r2SCAN+rVV10 gives In2ScTl3Se6 (P-3m1, no. 164) a net magnetic moment of 0.00 μB/formula unit. DFT (r2SCAN) gives Nd2Al2B9 (I4/mmm) (remark: 4f moments left out) a total magnetic moment of 0.00 μB per formula unit. DFT (r2SCAN) predicts that Nb5TiC4 (C2/m, no. 12) has a magnetic moment of 0.00 μB per formula unit. r2SCAN+U gives VFeSb2O8 (Pmm2, no. 25) a total spin moment of 0.00 μB per formula unit.